DFT results

Compound, Space group, Case, Theory, Remark, Result
HgSbP, P3m1, "(11-20) surface, 7.7 Å film", EV93, -, surface electron affinity 3.43 eV
Cu2In, I4/mmm, -, DFT-HSE06, -, theoretical band gap 0.00 eV
"an amorphous solid of 49.0% Na2O, 1.0% La2O3, 50.0% B2O3 by moles", -, -, r²SCAN+rVV10, a learned potential made the glass, mean Born charge (B) 1.84 e; mean Born charge (La) 3.66 e; mean Born charge (Na) 1.05 e; mean Born charge (O) -1.46 e
wolframite-type InVO4, #13, self-trapped hole (STH), DFT-r2SCAN, -, trapping energy 0.20 eV; level above valence band 0.80 eV; distortion energy 0.60 eV
hexagonal GeNbS2, #194, -, DFT-r2SCAN, -, permittivity at 633 nm (ε1) 11; permittivity at 633 nm (ε2) 12
monoclinic Cs2LiMnCl6, #12, -, r²SCAN+U+rVV10, -, energy above hull 0.0 meV/atom; density 3.38 g/cm³
Ti3InC2 MAX phase, -, -, DFT-PBEsol, -, volume 13.1 Å³/atom
tetragonal Fe5Ge2B(100), #140, -, DFT-r2SCAN, -, surface energy 1.44 J/m2